Computed values

## Sc2WN4 (space group Pbam)
r2SCAN meta-GGA results
calculated band gap: 0.3 eV

## Nb2Mo2AlC3 (space group P63/mmc)
r2SCAN meta-GGA results
calculated band gap: 0.0 eV

## KCu2NbS4 (space group Ama2)
r2SCAN meta-GGA results
calculated band gap: 1.9 eV

## Ti2AlCu (space group P4/mmm)
HSE06 hybrid DFT results
calculated band gap: 0.0 eV